compound, symmetry, functional, remark, result
Cu2HgGeTe2Se2, C2, r2SCAN+rVV10, -, unit cell volume 406.9 Å³; number of atoms in the cell 16; volume per atom 25.43 Å³
CaY2C6, I4/mmm, GGA-PBEsol, -, unit cell volume (Z = 2) 249.5 Å³
Ba2In5Al2Ga, P-4m2, GGA-PBEsol, -, unit cell volume (10 atoms) 264.6 Å³
MgTaN₂, I4₁/amd, GGA-PBEsol, -, unit cell volume 161.2 Å³; number of formula units Z 4; volume per atom 10.07 Å³
Ca₂HgP₂, I4/mmm, PBEsol+D3, -, unit cell volume 257.7 Å³; number of atoms in the cell 10
tetragonal TlInTe₂, I4/mcm, r2SCAN meta-GGA, -, unit cell volume 545.8 Å³; number of atoms in the cell 16
InGa4BN6, Cm, GFN1-xTB (tight binding), -, unit cell volume (24 atoms) 292.8 Å³
Ag₅Te₂S, C2/c, r2SCAN meta-GGA, -, unit cell volume (32 atoms) 813.2 Å³; volume per atom 25.41 Å³
NaBa₂O, Cmme, HSE06 hybrid DFT, -, unit cell volume 724.0 Å³; number of atoms in the cell 16; volume per atom 45.25 Å³
Bi2Sb2Se3Te3, Cm, PBE+D3(BJ), -, unit cell volume 597.7 Å³; number of formula units Z 2
SrAlO₃, Pm-3m, OFR2, -, unit cell volume 54.55 Å³; number of formula units Z 1; volume per atom 10.91 Å³
KCdPS₄, P2₁/m, r2SCAN+rVV10, -, unit cell volume 330.1 Å³; number of atoms in the cell 14; volume per atom 23.58 Å³
FeCu₇, Fm-3m, HISS, not the ground state, unit cell volume (32 atoms) 390.6 Å³
Y₆PSe₃S₂, C2/m, r2SCAN+rVV10, -, unit cell volume (24 atoms) 543.0 Å³
Zn₈S₅Se₃, P3m1, GGA-PBEsol, -, unit cell volume 326.2 Å³; number of formula units Z 1
Sn₂SSe₃, P3m1, PBE+D3(BJ), -, unit cell volume 148.7 Å³; number of formula units Z 1; volume per atom 24.79 Å³
Na₂S₂O₅, P2₁/m, MACE-MPA-0 (machine-learned potential), -, unit cell volume (18 atoms) 271.7 Å³
RuNiAl₂, P4/mmm, GGA-PBEsol, -, unit cell volume (4 atoms) 49.84 Å³
K₄Cr₃F₁₂, P4/mmm, r2SCAN+U, -, unit cell volume (19 atoms) 271.9 Å³; volume per atom 14.31 Å³
GaB₃N₃Sb, Pmm2, PBE+D3(BJ), -, unit cell volume (Z = 1) 103.6 Å³
Sr(OH)2, Pnma, GGA-PBE, -, unit cell volume (20 atoms) 242.4 Å³; volume per atom 12.12 Å³
MnFe2Si3, Cmmm, GGA-PBEsol, -, unit cell volume 154.4 Å³; number of atoms in the cell 12
AgBiS2, R-3m, PBE+D3, -, unit cell volume (hexagonal axes) 263.6 Å³; number of atoms in the cell 12
BiOsO₄, P-1, HSE06 hybrid DFT, -, unit cell volume 356.4 Å³; number of formula units Z 4; volume per atom 14.85 Å³